- Dy1 Rh3 Si2 (P6/mmm, hexagonal): r²SCAN+SOC (remark: The undoped crystal's own electrons and holes change the coefficient by 10 μV/K or more up to 10²¹ per cm³ at 300 K, up to 10²¹ at 600 K and up to 10²¹ at 900 K, and the second set's often at heavier doping and lower temperature too. Those values, of which some even have their sign reversed, hang on the overlap, and on giving electrons and holes the same relaxation time) undoped electrical conductivity over relaxation time along the a axis at 300 K 170 ×10¹⁸ per Ω m s, undoped electrical conductivity over relaxation time along the a axis at 600 K 170 ×10¹⁸ per Ω m s, undoped electrical conductivity over relaxation time along the a axis at 900 K 170 ×10¹⁸ per Ω m s, intrinsic c-axis conductivity normalised by the relaxation time τ at 300 K 1300 ×10¹⁸ per Ω m s, intrinsic c-axis conductivity normalised by the relaxation time τ at 600 K 1300 ×10¹⁸ per Ω m s, intrinsic c-axis conductivity normalised by the relaxation time τ at 900 K 1300 ×10¹⁸ per Ω m s
- Ag1 Al5 Ga2 (C2/m, monoclinic): DFT (PBEsol) N(E) within ~0.4 eV of E<sub>F</sub> 0.352 states/eV per atom